First-principles data

| Crystal | Symmetry | Case | Method | Remark | Result |
|---|---|---|---|---|---|
| ZnInGaTe4 | I-4 | at 600 K | r²SCAN+rVV10 | - | third- to second-order force ratio F3/F2 in percent at classical thermal displacements 28; Γ_4ph as a percentage of Γ_total for heat-carrying phonons 16; tunnelling contribution as a percentage of thermal conductivity 4 |
| Pt₅Mn | Cmmm, no. 65 | +2% biaxial strain in the (010) plane | HISS | doubtful | strain energy per atom 10.03 meV per atom; mean biaxial stress (tension positive) 5.072 GPa |
| NpO₈I₂ | P2₁/c, no. 14 | - | r²SCAN+rVV10 | - | shortest Np–O bond length 1.76 Å; shortest I–O bond length 1.80 Å |
| CuMg₂Ca₈ | C2/m, no. 12 | - | r2SCAN | - | Ca 3d projected DOS at the Fermi level (states/eV per Ca atom) 0.96; Cu 3d projected DOS at the Fermi level (states/eV per Cu atom) 0.052 |